crystal & symmetry & theory & weighted surface energy of the Wulff shape [J/m^2] & largest {hkl} Wulff area fraction [%] & equilibrium crystal shape (ECS) flatness & equilibrium crystal shape (ECS) elongation & equilibrium morphology sphericity & formation energy of a 5 nm nanoparticle [eV per atom] \\
\hline
CeOSe & P4/nmm & r²SCAN & 0.56 & 57 & 2.88 & 1 & 0.77 & -2.766 \\